Simulation summary

ordered W₀.₇₅Mo₀.₂₅O₃ (Pmm2, orthorhombic) by r2SCAN → maximum first-shell bond length around tungsten 1.901 Å